## Sr4V2O4(Se2O5)(SeO3)4 (Fdd2)
optB86b-vdW results
unit cell volume (264 atoms): 3889 Å³
volume per atom: 14.73 Å³

## Pt$_{2}$Si$_{6}$Ti (P-3m1)
PET-OMat-S (machine-learned potential) results
unit cell volume (9 atoms): 147.5 Å³
volume per atom: 16.39 Å³

## CGe$_{2}$Mo$_{2}$Y$_{2}$ (C2/m)
MACE-MPA-0 (machine-learned potential) results
unit cell volume: 252.9 Å³
number of atoms in the cell: 14
volume per atom: 18.07 Å³

## C$_{2}$GaHf$_{4}$P (P-6m2)
AM05 results
unit cell volume (Z = 1): 122.4 Å³
volume per atom: 15.29 Å³

## ClErLa$_{2}$O$_{4}$ (P4/mmm)
DFT (PBEsol) results
remark: not the ground state
unit cell volume: 140.9 Å³
number of formula units Z: 1
volume per atom: 17.61 Å³

## C$_{5}$W$_{4}$Zr (R-3m)
DFT (PBE) results
unit cell volume (hexagonal axes): 325.8 Å³
number of atoms in the cell: 30

## Cd$_{3}$F$_{6}$S$_{2}$Si (P-3m1)
SevenNet-l3i5+D3(BJ) (machine-learned potential) results
unit cell volume (12 atoms): 202.4 Å³

## La$_{2}$NiSb (Pnma)
BEEF-vdW results
unit cell volume: 450.0 Å³
number of atoms in the cell: 16